Computed values

formula; symmetry; theory; result
tetragonal Co4ZnIn3; P4/mmm; HSE06 hybrid DFT; "cell volume V 110.6 Å³; number of atoms in the cell 8"
monoclinic Hf2SeTe3; Pm; PW91; "cell volume V 188.5 Å³; number of formula units Z 1"
orthorhombic BaSrRu2O6; Amm2; DFT (PBE); "cell volume V 258.6 Å³; number of formula units Z 2; volume per atom 12.93 Å³"
tetragonal PdPt4Ni3; I4/mmm; MACE-MPA-0 (machine-learned potential); "cell volume V (16 atoms) 223.7 Å³; volume per atom 13.98 Å³"
orthorhombic Cu(OH)Br; Pbca; r²SCAN+rVV10; cell volume V (32 atoms) 469.1 Å³
tetragonal Pb4HfZrTi2O12; I4mm; LDA+U; "cell volume V 518.6 Å³; number of atoms in the cell 40"
trigonal Fe2Ni7; P-31m; PET-OMat-S (machine-learned potential); cell volume V (Z = 1) 98.55 Å³
Cd2STe; P3m1; DFT (PBEsol); "cell volume V 117.2 Å³; number of atoms in the cell 4"